Calculated properties

Crystal & Space group & System & Functional & Result & experiment \\
\hline
LaB$_6$ & Pm$\bar{3}$m & -2.4% biaxial strain in the (001) plane, other dimensions held & PET-OMat-S (machine-learned potential) & elastic strain energy 18.49 meV atom⁻¹; mean in-plane stress (negative in compression) -12.93 GPa & - \\
Pt2SeTe & - & sheet, two layers, parallel, Se over Te & DFT (LDA) & electronic density of states near the Fermi level (within about 0.2 eV) 0.513 states/eV per atom & - \\
HfNbN & P4/nmm & on the lattice of TaNbN & DFT-PBEsol & mean nearest-neighbour distance 2.203 Å; mean distance between the hafnium site and the 5 closest atoms 2.208 Å & - \\
ScAl$_2$GaN$_4$ & R$\bar{3}$m & - & DFT-PBEsol & enthalpy of formation -1.20 eV atom⁻¹ & - \\
KLaS2 & R-3m & - & DFT-PBEsol & average electron effective mass 0.66 m₀ & - \\
brizziite (NaSbO$_3$) & - & - & hybrid DFT (HSE06) & theoretical minimum direct band gap 4.93 eV; calculated density 4.90 g cm⁻³; formation energy with respect to competing phases -102 meV atom⁻¹ & band gap = 3.6 eV (ilmenite), density = 4.95 g/cm³ (brizziite, calculated from X-ray cell) \\
WSSe & P3m1 & two-dimensional (2D) nanosheet, 4 layers & PET-OMat-S+D3(BJ) (machine-learned potential) & energy of cleavage 0.60 J/m² & - \\
IrTeI & C2/m & - & hybrid DFT (HSE06) & theoretical minimum direct band gap 1.48 eV; theoretical E$_g$ (with SOC) 1.27 eV & - \\